Calculated properties

PbScPuO6 (P-31c) | r²SCAN | energy above hull (E_hull) 69 meV atom⁻¹ | cohesive energy Ec 5.53 eV/atom | density 7.17 g/cm3 | formation enthalpy with spin-orbit coupling -2.552 eV/atom
Ca2SnSe4 (Pbam) | r²SCAN+rVV10 | energy above hull (E_hull) 49 meV atom⁻¹ | cohesive energy Ec 4.15 eV/atom | density 4.72 g/cm3 | formation enthalpy with spin-orbit coupling -1.473 eV/atom
Cs2Bi2ZnS5 (Pnma) | r²SCAN+rVV10 | energy above hull (E_hull) 0.0 meV atom⁻¹ | cohesive energy Ec 3.33 eV/atom | density 5.14 g/cm3 | formation enthalpy with spin-orbit coupling -0.887 eV/atom
Li4SmY3Te8 (R-3m) | r²SCAN+rVV10 (remark: 4f levels left out) | energy above hull (E_hull) 1 meV atom⁻¹ | density 5.30 g/cm3 | formation enthalpy with spin-orbit coupling -1.519 eV/atom
Na2PbNiF8 (Cmmm) | r²SCAN+U | energy above hull (E_hull) 68 meV atom⁻¹ | density 4.61 g/cm3 | formation enthalpy with spin-orbit coupling -2.428 eV/atom
CsInThBr6 (P-31c) | r²SCAN+rVV10 | energy above hull (E_hull) 73 meV atom⁻¹ | cohesive energy Ec 3.76 eV/atom | density 4.34 g/cm3 | formation enthalpy with spin-orbit coupling -1.682 eV/atom
Li2ZrTeO6 (R3) | r²SCAN | energy above hull (E_hull) 0.0 meV atom⁻¹ | cohesive energy Ec 5.12 eV/atom | density 5.10 g/cm3 | formation enthalpy with spin-orbit coupling -2.294 eV/atom
LiNbIrIn (F-43m) | r²SCAN | energy above hull (E_hull) 0.0 meV atom⁻¹ | cohesive energy Ec 4.91 eV/atom | density 10.65 g/cm3 | formation enthalpy with spin-orbit coupling -0.521 eV/atom